DFT results

formula  space group  case  method  remark  result
Rb2LiZnF6  R-3m  -  DFT-r2SCAN  -  bulk resistivity times mean free path along the axis where the product is largest 268 ×10⁻¹⁶ Ω m²; charge-current spin polarization P_j -100 %
ordered LiTa0.25Nb0.75O3  #146  O monovacancy, on the 9b lattice site at 0.01, 0.38, 0.47  DD-RSH-CAM  further charges may be stable  double donor level (+1/+2) above E_v 4.77 eV; double donor level (+1/+2) below E_c 1.47 eV; donor level (0/+1) above E_v 5.29 eV; donor level (0/+1) below E_c 0.95 eV
RbCrTe2  R3m  -  DFT-HSE06  -  calculated energy band gap 0.79 eV
TlCuOsBr6  #149  -  r2SCAN+rVV10  -  total magnetic moment per atom 0.22 μ_B/atom
CdTe(100)/InGaSb2(001) [zincblende (100)] heterojunction, coincidence cell 4  -  -  r2SCAN+rVV10  not checked against measurements  VBM of CdTe relative to InGaSb2 -0.57 eV; CBM of CdTe relative to InGaSb2 0.50 eV
F-43m DyNiSb(110) on Pnma YScO3(100)  -  -  r2SCAN+rVV10 with HSE06 band edges  4f levels left out  VBM of DyNiSb relative to YScO3 3.77 eV; CBM of DyNiSb relative to YScO3 -2.10 eV
ZnWN2  #194  antisite N on the W sublattice  r2SCAN with HSE06 band edges  -  number of unpaired electrons (q = -1) 0.00; number of unpaired electrons (q = -2) 1; number of unpaired electrons (q = -3) 0.00
Sr2Cu3Zn2  #12  -  DFT-r2SCAN  -  principal EFG component V_zz at the Sr site -7.59 ×10²¹ V/m²; EFG asymmetry parameter η at the Sr site 0.74; absolute value of the nuclear quadrupole coupling constant of strontium 56.0 MHz; maximum strontium nuclear quadrupole resonance (NQR) frequency 8.90 MHz; principal EFG component V_zz at the Zn site 6.83 ×10²¹ V/m²; EFG asymmetry parameter η at the Zn site 0.07